We ran PBE+D3(BJ) on Sn5ZnO6 [#99] and found that its unit cell volume is 207.7 Å³ and its number of atoms in the cell is 12. We ran DFT-r2SCAN on aluminum monosulfide (AlS) [#10] and found that its unit cell volume is 375.0 Å³ and its number of atoms in the cell is 16. We ran PET-OMat-S (machine-learned potential) on RuRhCo2 [#12] and found that its unit cell volume is 100.1 Å³ and its number of atoms in the cell is 8. When Ag3PbF6 [R-3] is calculated with DFT-r2SCAN, the unit cell volume (hexagonal axes, Z = 6) is 1019 Å³.